Simulation summary

AuCu3-type Sn3Y; DFT (r2SCAN); unit cell volume (Z = 1) 103.6 Å³
Pt4Na2Se3S3 (Cm); DFT-PBE; cell volume V 541.3 Å³; number of formula units Z 2
CaLa2ThB4O12 (P-1); DFT (r2SCAN); unit cell volume (40 atoms) 480.8 Å³
ordered Sb2Se0.5Te2.5 (Cm); r2SCAN+rVV10; volume of the conventional unit cell (20 atoms) 651.7 Å³
zirconium aluminum germanide ZrAl2Ge (I4/mmm); DFT (r2SCAN); volume of the unit cell (8 atoms) 138.3 Å³; volume per atom 17.29 Å³
lanthanum gold zinc germanide LaAuZn2Ge (Fmm2); HSE12s; unit cell volume 411.3 Å³; number of formula units Z 4; volume per atom 20.56 Å³
Co2CaB2N (I4/mmm); DFT-PBEsol; conventional cell volume 121.6 Å³; number of atoms in the cell 12
plattnerite (lead dioxide); vdW-DF3-opt2; cell volume 86.94 Å³; number of atoms in the cell 6
potassium tin iodide K2SnI6 (P21/c); DFT-PBEsol; unit cell volume (Z = 2) 720.7 Å³; volume per atom 40.04 Å³
B2SbN (P-4m2); PET-OMAD-S (machine-learned potential); volume of the unit cell 46.64 Å³; number of formula units Z 1
PbN3Br (P21/m); DFT (r2SCAN); cell volume 183.3 Å³; number of formula units Z 2
brucite (magnesium hydroxide) (P-3m1); DFT-PBE; cell volume V 42.60 Å³; number of atoms in the cell 5
NaHS (P21/m); DFT (r2SCAN); volume of the unit cell (Z = 2) 101.8 Å³
magnesium zinc oxide MgZnO2 (R-3m); MACE-MPA-0 (machine-learned potential); volume of the unit cell (hexagonal axes) 238.4 Å³; number of formula units Z 6
AlF3 (Pm-3m); PET-MAD-S 1.6 (machine-learned potential); cell volume V (4 atoms) 46.61 Å³
orthopyroxene magnesium metagermanate; CAM-B3LYP; unit-cell volume (80 atoms) 901.4 Å³
ordered Ta0.5Nb0.5Pd3 (P-6m2); DFT (LDA); volume of the unit cell 117.4 Å³; number of atoms in the cell 8
Mg6Si2NF (Fm-3m); DFT (LDA); cell volume 600.1 Å³; number of formula units Z 4
Gd6GeTe3Se2 (C2/m); HISS (remark: not the ground state); unit-cell volume (24 atoms) 663.8 Å³
CuZr (Cmcm); DFT (r2SCAN); volume of the conventional unit cell 139.1 Å³; number of atoms in the cell 8
SnTiBiTlO6 (F-43m); DFT (r2SCAN); unit cell volume 512.0 Å³; number of atoms in the cell 40
BiFeTi3Sc3Sb (P-6); DFT-PBEsol; volume of the conventional unit cell (9 atoms) 176.9 Å³
monoclinic Ta6S; DFT (r2SCAN); cell volume V (56 atoms) 979.4 Å³; volume per atom 17.49 Å³
NiBi2SrBaTe2O12 (R3); hybrid DFT (HSE06); unit cell volume (hexagonal axes) 755.3 Å³; number of formula units Z 3